DFT results

triclinic V5Si2O13 (space group P1, triclinic) was studied in r²SCAN+U (remark: the magnetic order is undecided), where its total spin moment equals 7.0 μB per formula unit.